Computed values

Crystal  Symmetry  Functional  Result
α-NiAs₂  -  DFT (r2SCAN)  volume of the unit cell 384.7 Å³; number of formula units Z 8
orthorhombic BaNiF₄  No. 36  PBE+U  volume of the unit cell 363.4 Å³; number of atoms in the cell 24
monoclinic ScInN₂  No. 12  PET-OMat-S (machine-learned potential)  volume of the unit cell 295.3 Å³; number of formula units Z 6; volume per atom 12.30 Å³
In2Al2P3Bi  Amm2  PET-OMat-S (machine-learned potential)  volume of the unit cell (Z = 2) 420.9 Å³
hexagonal InTa₈W₆Si₁₄N₃₅  No. 174  DFT (PBEsol)  volume of the unit cell 774.4 Å³; number of formula units Z 1
hexagonal W₆CdPbSe₆  No. 174  PET-OMat-S (machine-learned potential)  volume of the unit cell (Z = 1) 310.9 Å³; volume per atom 22.21 Å³
tetragonal Hg₂SnGeP₄  No. 82  MACE-MPA-0 (machine-learned potential)  volume of the unit cell 390.7 Å³; number of atoms in the cell 16
B2 RuAl  No. 221  revTPSS  volume of the unit cell (Z = 1) 26.48 Å³
Cs2PbBr3I  I4mm  DFT (r2SCAN)  volume of the unit cell 656.7 Å³; number of atoms in the cell 14; volume per atom 46.91 Å³
rhombohedral NiCu₃Al₃  No. 160  DFT (PBEsol)  volume of the unit cell (hexagonal axes) 269.2 Å³; number of atoms in the cell 21; volume per atom 12.82 Å³
Y4Hf3Ge3O18  Cm  DFT (PBEsol)  volume of the unit cell (Z = 2) 693.6 Å³
Li2HfO3  C2/m  DFT (r2SCAN)  volume of the unit cell 243.2 Å³; number of formula units Z 4